Simulation summary

Crystal & Space group & Functional & Result \\
\hline
yttrium carbide Y₃C & C2/m, no. 12 & r2SCAN+rVV10 & conventional cell volume 412.3 Å³; number of atoms in the cell 16 \\
cesium scandium sulfide CsScS₂ & P6₃/mmc, no. 194 & vdW-DF3-opt2 & conventional cell volume 201.4 Å³; number of atoms in the cell 8 \\
Zn2Sn2AsBi3 & C2 & HISS & conventional cell volume (Z = 2) 504.7 Å³ \\
scandium lead carbide Sc₃PbC & Pm3̄m, no. 221 & DFT (PBEsol) & conventional cell volume (Z = 1) 92.24 Å³ \\
lithium calcium bromide Li₂CaBr₄ & C2/m, no. 12 & r2SCAN meta-GGA & conventional cell volume 374.2 Å³; number of atoms in the cell 14; volume per atom 26.73 Å³ \\
Zr₂RuRh intermetallic & Fm3̄m, no. 225 & r2SCAN meta-GGA & conventional cell volume (16 atoms) 279.4 Å³ \\
Ta₆NiPt₃ intermetallic & Amm2, no. 38 & PET-OMat-S (machine-learned potential) & conventional cell volume 336.2 Å³; number of atoms in the cell 20 \\
rock-salt sodium bromide & Fm3̄m, no. 225 & DFT (PBEsol) & conventional cell volume (Z = 4) 208.6 Å³ \\
AgIF4 & I4/mcm & r2SCAN+rVV10 & conventional cell volume (24 atoms) 386.6 Å³ \\
BiBr₃Cl₃Li₃ & P31m, no. 157 & r2SCAN meta-GGA & conventional cell volume (10 atoms) 272.0 Å³; volume per atom 27.20 Å³ \\
Au₇CdAl₂ intermetallic & I4/mmm, no. 139 & r2SCAN meta-GGA & conventional cell volume (20 atoms) 365.0 Å³ \\
CaMnNiO₉P₂ & Pnma, no. 62 & r2SCAN+U & conventional cell volume 647.9 Å³; number of atoms in the cell 56; volume per atom 11.57 Å³ \\